orthorhombic ordered Ge0.75Si0.25 in #25 / GW (G0W0@r2SCAN) / calculated minimum direct band gap 0.787 eV